compound & symmetry & theory & result \\
\hline
GaGeO3 & P-31m & DFT-r2SCAN & nearest neighbours (Ge–O) 1.79 Å; nearest neighbours (Ga–O) 1.97 Å \\
MnMoO6Sr2 & I4/m & r2SCAN+U & nearest neighbours (Mo–O) 1.89 Å; nearest neighbours (Mn–O) 1.94 Å; nearest neighbours (Sr–O) 2.60 Å \\